DFT results

With PBEsol+DMFT, we obtain for tetragonal CrGaRu2Zn [No. 123] ((1,1) superlattice) a calculated energy gap of 0.0 eV.

Calculations on tetragonal InPbTe2 [No. 123] with DFT-HSE06 yield a calculated energy gap of 0.0 eV.